Computed values

monoclinic Br4 Hg1 Zr2 (space group C2/m) was studied in r2SCAN+rVV10, where its enthalpy of formation equals -1.22 eV/atom.
Within r2SCAN+rVV10, tetragonal CdSiAs2(101)/tetragonal ZnSnP2(101), lattice match 2 (remark: not checked against measurements) is found to have a valence band discontinuity ΔE_v (positive if higher in CdSiAs2) of 0.12 eV and a conduction band discontinuity ΔE_c (positive if higher in CdSiAs2) of -0.06 eV.